Simulation summary

compound	symmetry	method	result
Ti-Mn-Pd compound Ti₄MnPd₁₅	P4/mmm	r2SCAN	occupation n_3d per Ti atom 2.6; Ti 3d-band center vs. EF (occupied states) -2.64 eV; occupation n_3d per Mn atom 5.4; Mn 3d-band center vs. EF (occupied states) -3.01 eV; occupation n_4d per Pd atom 9.3; Pd 4d-band center vs. EF (occupied states) -3.14 eV
Sr₄PdBi₂Sb₂ (strontium palladium bismuth antimonide)	C2/m	r2SCAN+rVV10	occupation n_4d per Pd atom 9.6; Pd 4d-band center vs. EF (occupied states) -3.00 eV; occupation n_6s per Bi atom 1.9; Bi 6s-band center vs. EF (occupied states) -10.93 eV; occupation n_6p per Bi atom 3.9; Bi 6p-band center vs. EF (occupied states) -2.41 eV